{"compound": "Y3PbC", "space_group": "Pm-3m", "method": "rev-vdW-DF2", "remark": "without LO-TO splitting", "highest zone-center phonon [cm-1]": 410}
{"compound": "PdCuSnSb", "space_group": "P3m1", "method": "DFT-r2SCAN", "remark": "without LO-TO splitting", "highest zone-center phonon [cm-1]": 216}
{"compound": "Li2GeSe3", "space_group": "Cmc2_1", "method": "DFT-r2SCAN", "remark": "without LO-TO splitting", "highest zone-center phonon [cm-1]": 348}
{"compound": "K2AuNbO4", "space_group": "Amm2", "method": "DFT-r2SCAN", "remark": "without LO-TO splitting", "highest zone-center phonon [cm-1]": 823}
{"compound": "CdCo2Ge", "space_group": "Fm-3m", "method": "PET-OMat-S (machine-learned potential)", "remark": "without LO-TO splitting", "highest zone-center phonon [cm-1]": 216}
{"compound": "RbSO4F", "space_group": "P-1", "method": "r2SCAN+rVV10", "remark": "without LO-TO splitting", "highest zone-center phonon [cm-1]": 1297}
{"compound": "Li5OBr3", "space_group": "Immm", "method": "DFT-r2SCAN", "remark": "without LO-TO splitting", "highest zone-center phonon [cm-1]": 497}
{"compound": "GeBr2", "space_group": "P-3", "method": "r2SCAN+rVV10", "remark": "without LO-TO splitting", "highest zone-center phonon [cm-1]": 213}
{"compound": "hexagonal WC", "system": "(10-10) plane strained biaxially by +2.25%", "method": "DFT-PBE", "remark": "without LO-TO splitting", "highest zone-center phonon [cm-1]": 578}
{"compound": "rutile SnO2", "space_group": "P4_2/mnm", "system": "under an applied pressure of 4 GPa", "method": "DFT-PBEsol", "remark": "without LO-TO splitting", "highest zone-center phonon [cm-1]": 758, "expt.": "SnO2 (rutile, P42/mnm) at ambient pressure: highest zone-centre phonon = 776 cm⁻¹ (single crystal, B2g, Raman)"}
{"compound": "rocksalt SrS", "space_group": "Fm-3m", "system": "under an applied pressure of 3 GPa", "method": "DFT-PBEsol", "remark": "without LO-TO splitting", "highest zone-center phonon [cm-1]": 206, "expt.": "SrS (NaCl type, Fm-3m) at ambient pressure: zone-centre TO phonon = 194 cm⁻¹"}
{"compound": "BiSnSe2Br", "space_group": "C2/m", "method": "r2SCAN+rVV10", "remark": "without LO-TO splitting", "highest zone-center phonon [cm-1]": 178}